Simulation summary

Sr2Au3In4Sn (P-4m2, tetragonal) by r²SCAN → Drude plasma frequency 4.89 eV, vF,rms 7.79 ×10⁵ m/s, resistivity–mean free path product (ρλ) 16.5 ×10⁻¹⁶ Ω m², lowest Drude plasma frequency 3.85 eV, maximum Drude plasma frequency 5.33 eV, product of bulk resistivity and mean free path (ρ0λ) along the optimal axis 13.9 ×10⁻¹⁶ Ω m²
Hf3V8W (P3m1) by r²SCAN → Drude plasma frequency 2.41 eV, vF,rms 1.48 ×10⁵ m/s, resistivity–mean free path product (ρλ) 13.8 ×10⁻¹⁶ Ω m², lowest Drude plasma frequency 2.21 eV, maximum Drude plasma frequency 2.50 eV, product of bulk resistivity and mean free path (ρ0λ) along the optimal axis 12.8 ×10⁻¹⁶ Ω m²
Ca5Rh2 (C2/m, monoclinic) by r²SCAN → Drude plasma frequency 3.35 eV, vF,rms 4.50 ×10⁵ m/s, resistivity–mean free path product (ρλ) 21.1 ×10⁻¹⁶ Ω m², lowest Drude plasma frequency 2.66 eV, maximum Drude plasma frequency 4.04 eV, product of bulk resistivity and mean free path (ρ0λ) along the optimal axis 15.5 ×10⁻¹⁶ Ω m²
ScMgPtCu (F-43m, cubic) by r²SCAN → Drude plasma frequency 6.31 eV, vF,rms 6.89 ×10⁵ m/s, resistivity–mean free path product (ρλ) 8.78 ×10⁻¹⁶ Ω m²
Pt5Ag7 (Pm, monoclinic) by r²SCAN → Drude plasma frequency 5.08 eV, vF,rms 6.39 ×10⁵ m/s, resistivity–mean free path product (ρλ) 13.1 ×10⁻¹⁶ Ω m², lowest Drude plasma frequency 4.12 eV, maximum Drude plasma frequency 6.20 eV, product of bulk resistivity and mean free path (ρ0λ) along the optimal axis 8.68 ×10⁻¹⁶ Ω m²
TiV2C2 (Immm, orthorhombic) by r²SCAN → Drude plasma frequency 3.61 eV, vF,rms 3.95 ×10⁵ m/s, resistivity–mean free path product (ρλ) 15.7 ×10⁻¹⁶ Ω m², lowest Drude plasma frequency 2.20 eV, maximum Drude plasma frequency 4.21 eV, product of bulk resistivity and mean free path (ρ0λ) along the optimal axis 11.6 ×10⁻¹⁶ Ω m²
Ti3C2Bi (P6_3/mmc, hexagonal) by r²SCAN → Drude plasma frequency 4.86 eV, vF,rms 5.14 ×10⁵ m/s, resistivity–mean free path product (ρλ) 12.2 ×10⁻¹⁶ Ω m², lowest Drude plasma frequency 2.48 eV, maximum Drude plasma frequency 5.69 eV, product of bulk resistivity and mean free path (ρ0λ) along the optimal axis 8.96 ×10⁻¹⁶ Ω m²
Tb2PtAl6Si4 (R-3m, rhombohedral) by r²SCAN → Drude plasma frequency 3.95 eV, vF,rms 7.33 ×10⁵ m/s, resistivity–mean free path product (ρλ) 24.3 ×10⁻¹⁶ Ω m², lowest Drude plasma frequency 1.93 eV, maximum Drude plasma frequency 4.64 eV, product of bulk resistivity and mean free path (ρ0λ) along the optimal axis 17.8 ×10⁻¹⁶ Ω m²